Calculated properties

## orthorhombic Ni2 P3 Sr3 in Cmcm
r2SCAN results
volume per atom: 21 A^3/atom